Simulation summary

Task: estimate the DFT-r2SCAN result for gallium niobate (GaNbO4) (Pnc2) (remark: signs depend on the cell's orientation).
Answer: Pockels coefficient (r33) 5.24 pm/V, Pockels coefficient (r42) 3.07 pm/V, Pockels coefficient (r51) 2.84 pm/V, Pockels coefficient (r23) 1.94 pm/V and Pockels coefficient (r13) 1.89 pm/V